formula & symmetry & system & functional & lowest zone-center optical phonon frequency (negative if imaginary) [1/cm] \\
\hline
Ca2PdAu & Fm-3m & +1% biaxial strain in the (110) plane & AM05 & 48.82 \\
lead(II) oxide & P6$_{3}$/mmc & - & DFT (PBEsol) & -182.5 \\